DFT results

1. CsNaO8BrCl (No. 160): DFT (LDA) unit cell volume (hexagonal axes) 530.0 Å³, number of formula units Z 3
2. LaScO3 (Pmm2): DFT-PBE unit cell volume 76.00 Å³, number of formula units Z 1, volume per atom 15.20 Å³
3. ZrNbSi2 (Pmc21): DFT-PBE unit cell volume 132.6 Å³, number of formula units Z 2, volume per atom 16.57 Å³
4. Cu2AgAuGa4O8 (C2/m): DFT-HSE06 unit cell volume 368.2 Å³, number of formula units Z 2, volume per atom 11.51 Å³
5. HfTaMg2 (P4/mmm): DFT-r2SCAN unit cell volume (4 atoms) 80.11 Å³
6. La2Co3O2Se4 (P-4m2): DFT-r2SCAN unit cell volume 227.9 Å³, number of atoms in the cell 11
7. NbSb3O8 (Pc): DFT-r2SCAN unit cell volume 320.2 Å³, number of formula units Z 2, volume per atom 13.34 Å³
8. Pt2PdAl intermetallic (No. 69): DFT-HSE06 unit cell volume 466.8 Å³, number of formula units Z 8
9. AlNbO4 (Cmmm): r2SCAN+D3(BJ) unit cell volume 122.9 Å³, number of formula units Z 2
10. BaMo3O10 (P21/c): r2SCAN+U unit cell volume (56 atoms) 777.3 Å³
11. CsCl-type CoFe: DFT-PBEsol unit cell volume 22.20 Å³, number of atoms in the cell 2
12. LaCuAl intermetallic (No. 187): rev-vdW-DF2 unit cell volume 67.26 Å³, number of formula units Z 1